Simulation summary

Li4CuNCl2 (#71) was studied in HSE06, where its cell volume V (16 atoms) equals 250.2 Å³.

rock-salt indium mononitride (#225) was studied in PBEsol, where its cell volume V (8 atoms) equals 99.96 Å³.

Within PBEsol, In3Al2Sb5 (Imm2) is found to have a cell volume V of 647.2 Å³ and a number of atoms in the cell of 20.

Within MACE-MPA-0+D3(BJ) (machine-learned potential), CsRbMnHgF6 (P4/nmm) (remark: doubtful: it relaxed to a cell whose proportions differ from the given one's by over 8%) is found to have a cell volume V of 408.6 Å³ and a number of formula units Z of 2.